Computed values

MoNiIr2 in I4/mmm, no. 139 / r2SCAN / convex hull distance ΔE_hull: 50 meV atom⁻¹ / cohesive energy (E_coh): 6.35 eV per atom / N(E_F): 0.88 per eV per atom / unenhanced Sommerfeld coefficient γ: 8.24 mJ/(mol K²) / calculated density: 16.4 g/cm^3 / formation enthalpy with spin-orbit coupling: -0.225 eV per atom
Sr2Ag4Sn3Bi in P-4m2 / r2SCAN / convex hull distance ΔE_hull: 55 meV atom⁻¹ / cohesive energy (E_coh): 3.06 eV per atom / N(E_F): 0.40 per eV per atom / unenhanced Sommerfeld coefficient γ: 9.3 mJ/(mol K²) / calculated density: 7.40 g/cm^3 / formation enthalpy with spin-orbit coupling: -0.345 eV per atom
NbV2Ga2 in C2/m, no. 12 / PBEsol+DMFT / Sommerfeld parameter γ: 7.270 mJ/(mol K²)
CuNiF5 in P-1, no. 2 / r2SCAN+U / convex hull distance ΔE_hull: 76 meV atom⁻¹ / N(E_F): 0.16 per eV per atom / unenhanced Sommerfeld coefficient γ: 2.59 mJ/(mol K²) / calculated density: 4.39 g/cm^3
SrNiGe in C2/m, no. 12 / r2SCAN / convex hull distance ΔE_hull: 5 meV atom⁻¹ / cohesive energy (E_coh): 3.99 eV per atom / N(E_F): 0.54 per eV per atom / unenhanced Sommerfeld coefficient γ: 3.84 mJ/(mol K²) / calculated density: 5.36 g/cm^3
La12Fe6In in Im-3 / r2SCAN / convex hull distance ΔE_hull: 148 meV atom⁻¹ / cohesive energy (E_coh): 4.02 eV per atom / N(E_F): 0.97 per eV per atom / unenhanced Sommerfeld coefficient γ: 43.3 mJ/(mol K²) / calculated density: 6.40 g/cm^3
CsSb(PO4)2 in P-3, no. 147 / r2SCAN / phonon entropy at 50 K: 28 J/(mol K) / phonon entropy at 100 K: 73 J/(mol K) / phonon entropy at 200 K: 157 J/(mol K) / phonon entropy at 298 K: 229 J/(mol K) / phonon entropy at 600 K: 391 J/(mol K) / phonon entropy at 1000 K: 530 J/(mol K)
Y6Au2TeSe3 in C2/m, no. 12 / r2SCAN+rVV10 / convex hull distance ΔE_hull: 40 meV atom⁻¹ / cohesive energy (E_coh): 5.28 eV per atom / N(E_F): 0.40 per eV per atom / unenhanced Sommerfeld coefficient γ: 11.4 mJ/(mol K²) / calculated density: 7.08 g/cm^3 / formation enthalpy with spin-orbit coupling: -1.597 eV per atom
Y2FeCo3 in P63/mmc / r2SCAN / convex hull distance ΔE_hull: 83 meV atom⁻¹ / cohesive energy (E_coh): 4.58 eV per atom / N(E_F): 0.84 per eV per atom / unenhanced Sommerfeld coefficient γ: 11.82 mJ/(mol K²) / calculated density: 7.13 g/cm^3
FeCo3B2 in Fmm2, no. 42 / PBEsol+DMFT / Sommerfeld parameter γ: 88.08 mJ/(mol K²)
TaNb2Cr2Mo in Cmmm, no. 65, -2.4% biaxial strain parallel to (010) / PBEsol+DMFT / Sommerfeld parameter γ: 12.120 mJ/(mol K²)
pyrite-type SnN2 / r2SCAN / lowest q = 0 optical phonon frequency ν_opt (minus sign if imaginary): 154.1 cm⁻¹ / directionally averaged linear coefficient of thermal expansion (CTE) at 300 K: 5.029 ppm/K / mode-averaged Grüneisen parameter at T = 300 K: 1.255 / constant-pressure heat capacity at 300 K: 50.91 J/(mol K) / S(298.15 K): 44.01 J/(mol K)
YPtAg in Cmcm, no. 63 / r2SCAN / convex hull distance ΔE_hull: 20 meV atom⁻¹ / cohesive energy (E_coh): 5.10 eV per atom / N(E_F): 0.39 per eV per atom / unenhanced Sommerfeld coefficient γ: 2.73 mJ/(mol K²) / calculated density: 10.63 g/cm^3 / formation enthalpy with spin-orbit coupling: -0.855 eV per atom
CaCuAl4 in Cmcm, no. 63 / r2SCAN / convex hull distance ΔE_hull: 24 meV atom⁻¹ / cohesive energy (E_coh): 3.67 eV per atom / N(E_F): 0.24 per eV per atom / unenhanced Sommerfeld coefficient γ: 3.48 mJ/(mol K²) / calculated density: 3.28 g/cm^3
Sc2Zn17 in R-3m / r2SCAN / convex hull distance ΔE_hull: 0.0 meV atom⁻¹ / cohesive energy (E_coh): 1.95 eV per atom / N(E_F): 0.23 per eV per atom / unenhanced Sommerfeld coefficient γ: 10.5 mJ/(mol K²) / calculated density: 7.05 g/cm^3
CoPtRuO6 in P-31c / r2SCAN+U / phonon entropy at 50 K: 9.0 J/(mol K) / phonon entropy at 100 K: 36.9 J/(mol K) / phonon entropy at 200 K: 101.7 J/(mol K) / phonon entropy at 298 K: 162.0 J/(mol K) / phonon entropy at 600 K: 295.2 J/(mol K) / phonon entropy at 1000 K: 404.1 J/(mol K)